r²SCAN+rVV10 gives RbLiLaBr5 [C2/c] a hole mass (at 11° from a) of 5.7 m_e, a hole mass (along b) of 5.7 m_e and a hole mass (at 11° from the normal to the ab plane) of 7.9 m_e. PET-OMat-S (machine-learned potential) gives MnCr2Te4 [P-1] an elastic Debye temperature of 228.2 K. r²SCAN+U+rVV10 predicts that MnCl2·4H2O [P21/c] has an energy above hull of 0.0 meV/atom and a density of 2.14 g/cm³. In experiments on it, the density is 2.01 g/cm³ (monoclinic, specific gravity). r²SCAN predicts that Ti3CAs [Cmcm] has an absorption of a small sphere in water (400 to 700 nm) of 15 μm²/μm³ and an absorption of a small sphere in water (700 to 1350 nm) of 5.0 μm²/μm³. r²SCAN+U predicts that Y2MgMnO6 [C2/m] has a gap slope with pressure of 37.6 meV/GPa, a computed gap slope with log volume of -6.17 eV, a computed least direct gap slope with log volume of -5.60 eV, a log moment slope with log volume of 0.38 and a hydrostatic bulk modulus of 164 GPa. r²SCAN gives LaGd2Mg3Ir3 [Amm2] a mean Bader basin volume (La) of 22.0 Å³, a mean Bader basin volume (Gd) of 18.4 Å³, a mean Bader basin volume (Mg) of 6.8 Å³ and a mean Bader basin volume (Ir) of 37.4 Å³. PET-OMat-S (machine-learned potential) gives Ti2Mo2C3 [C2/m] (+2.25% biaxial strain in the (001) plane) a lowest optical phonon at the zone centre (negative if imaginary) of 189.8 cm⁻¹. r²SCAN predicts that PuMn2 [R-3m] has a magnetisation of 0.54 T and a spin polarisation at Fermi level of 18 %. r²SCAN predicts that YNiGa [P-62m] has a permittivity at 633 nm (ε1) of 3.1 and a permittivity at 633 nm (ε2) of 21. r²SCAN+rVV10 predicts that YInGeS4 [P21] has a mean electron mass of 0.87 electron masses. r²SCAN gives strontium gallium sulfide [Cccm] (at 600 K) a cubic forces at classical thermal displacements percent of harmonic of 24, a four phonon percent of heat carrying phonons scattering of 13 and a tunnelling percent of conductivity of 10. r²SCAN+U predicts that ordered In0.5Ga0.5VO3 [R3] has a density of 5.96 g/cm³ and an energy above competing phases of 51 meV/atom. r²SCAN+rVV10 gives TlRe3S4Cl2 [P-1] a bulk modulus of 26 GPa. HSE06 predicts that NbPt2 [Immm] (+2% uniaxial strain along [010]) has a lowest optical phonon at the zone centre (negative if imaginary) of 103.0 cm⁻¹. SOGGA predicts that YLu3Zr2P6 [Amm2] has a density of states within about 0.4 eV of the Fermi level of 0.270 states/eV per atom. PET-OMat-S (machine-learned potential) gives a neutral missing Si atom (site 4 of 9) in ordered Sn0.4375Si0.5625 [Cm] (48-atom cell, Si-rich) (remark: doubtful: a label or description may not fit the structure that was computed) a defect formation energy of -0.83 eV. r²SCAN gives VRh4CuGa2 [P4/mmm] a mean spins with what they induce (V) of 1.41 μB. r²SCAN+rVV10 predicts that K4Sb3 [Cmcm] has an absorption of a small sphere in water (400 to 700 nm) of 9.5 μm²/μm³ and an absorption of a small sphere in water (700 to 1350 nm) of 3.9 μm²/μm³. r²SCAN predicts that the 121Sb Mössbauer spectrum of ordered LaNi2Sb0.5As1.5 [P-4m2] has an isomer shift against InSb (Sb) of 0.47 mm/s, a quadrupole coupling (Sb) of 9.43 mm/s, a field gradient Vzz (Sb) of -21.5 ×10²¹ V/m² and a field gradient's asymmetry (Sb) of 0.00. PBEsol predicts that Hf2TaCN2 [I4mm] has an energy of formation of -1.38 eV per atom. r²SCAN gives V2Pd8Ga [C2/m] a volume of 14.7 Å³ per atom. r²SCAN gives Ba3PtO6 [C2/m] a states at the Fermi level of 0.43 per eV per atom. r²SCAN+rVV10 gives ZnAlPSe [R3m] a volume of 21.4 Å³ per atom. HSE06 predicts that C17H12Cl2N2O2Pb [P-1] has a computed band gap of 3.54 eV.